Computed values

According to r2SCAN+rVV10, P4/mmm K2PtCl4(201) on F-43m BN(110) has an ideal work of separation (W_sep) of 0.26 J/m², a d_min (film–substrate) of 2.40 Å and an interface dipole (ID) of -1.14 eV. At the r2SCAN+rVV10 level, cubic LuPd (110) deposited on tetragonal SrGa4 (101) shows an ideal work of separation (W_sep) of 2.19 J/m², a d_min (film–substrate) of 2.47 Å and a contact potential difference V_CPD of -0.95 eV. At the r2SCAN+rVV10 level, Cr(110) on MoN(10−10) (δ-MoN structure) (remark: this method failed its lab check) shows a separation work of 3.83 J/m², a metal–substrate work of adhesion Wa (not exceeding 2σ_metal) of 3.83 J/m² and a wetting angle θ of 77 deg. At the r2SCAN+rVV10 level, cubic NbC (100) deposited on rhombohedral Sb (0001) shows an ideal work of separation (W_sep) of 0.696 J/m², a d_min (film–substrate) of 2.91 Å and a contact potential difference V_CPD of -0.624 eV. According to r2SCAN+rVV10, P63/mmc MoS2(0001) on Fm-3m CaTe(100) has an ideal work of separation (W_sep) of 0.32 J/m², a d_min (film–substrate) of 3.49 Å and an interface dipole (ID) of 0.15 eV. According to r2SCAN+rVV10, cubic KMgF3 (110) deposited on M'-GdTaO4 (001) has an ideal work of separation (W_sep) of 1.34 J/m², a d_min (film–substrate) of 2.06 Å and an interface dipole (ID) of -0.633 eV. At the r2SCAN+rVV10 level, D022 NbGa3 (001) deposited on rock-salt ThP (100) shows an ideal work of separation (W_sep) of 1.71 J/m², a d_min (film–substrate) of 2.71 Å and a contact potential difference V_CPD of 1.46 eV. According to r2SCAN+rVV10, Cd (0001) on a TaB (111) substrate has a separation work of 1.98 J/m², a metal–substrate work of adhesion Wa (not exceeding 2σ_metal) of 0.92 J/m², a wetting angle θ of 0 deg and a vertical distance across the interface of 2.29 Å. According to r2SCAN+rVV10, tetragonal Ba2Nb5O9 (001) deposited on orthorhombic ScAlN2 (110) [wurtzite (10-10)] (remark: this method failed a lab check: work of separation) has an ideal work of separation (W_sep) of 1.59 J/m². According to r2SCAN+rVV10, cubic YB6 (110) deposited on trigonal CaMg2Sb2 (0001) (remark: this method failed a lab check: work of separation) has an ideal work of separation (W_sep) of 1.54 J/m². At the r2SCAN+rVV10 level, hexagonal GaN (10-10) deposited on monoclinic HgCdO2 (100) shows an ideal work of separation (W_sep) of 1.03 J/m², a d_min (film–substrate) of 1.91 Å and an interface dipole (ID) of 0.369 eV. According to r2SCAN+rVV10, orthorhombic BaTiO3 (100) deposited on tetragonal LaCuOS (001) has an ideal work of separation (W_sep) of 1.67 J/m², a d_min (film–substrate) of 1.91 Å and an interface dipole (ID) of 0.541 eV.